According to DFT-r2SCAN, nickel iron oxide (Ni2FeO4) (space group No. 227) has a magnetic moment per formula unit of 2.00 μB.
At the DFT-HSE06 level, bismuth cobalt oxide (BiCo2O6) (space group No. 162) (remark: the magnetic order is undecided) shows a magnetic moment per formula unit of 0.00 μB.
At the DFT-r2SCAN level, lithium zirconium palladium nitride (LiZr3Pd2N) (space group No. 123) shows a magnetic moment per formula unit of 0.00 μB.
According to r²SCAN+rVV10, Li2CdAs4O12 (space group No. 148) has a magnetic moment per formula unit of 0.00 μB.
According to DFT-HSE06, the Cr-Pt-Ga compound CrPtGa (space group No. 156) (remark: another spin order may be lower) has a magnetic moment per formula unit of 4.22 μB.
At the DFT-r2SCAN level, the Sr-In compound SrIn2 (space group No. 194) shows a magnetic moment per formula unit of 0.00 μB.
According to PBE0, BPO4 (space group No. 9) has a magnetic moment per formula unit of 0.00 μB.
According to DFT-PBE, delafossite NdCuO2 (remark: other calculations of this phase find no net moment) has a magnetic moment per formula unit of 3.0 μB.
At the DFT-r2SCAN level, tin germanide (SnGe2) (space group No. 138) shows a magnetic moment per formula unit of 0.00 μB.
At the DFT (LDA) level, L12 Fe3Ga shows a magnetic moment per formula unit of 6.80 μB.
According to r²SCAN+rVV10, rubidium lithium scandium fluoride (Rb2LiScF6) (space group No. 225) has a magnetic moment per formula unit of 0.00 μB.
At the DFT-r2SCAN level, ScTiN2 (space group R-3m) shows a magnetic moment per formula unit of 0.00 μB.